{"compound": "TiCaC", "space_group": "P4/nmm", "method": "DFT (r2SCAN)", "calculated bandgap energy [eV]": 0.0}